DFT results

* forsterite (Mg₂SiO₄) (No. 62), (100) surface plane: r2SCAN+rVV10 surface energy 1.37 J/m²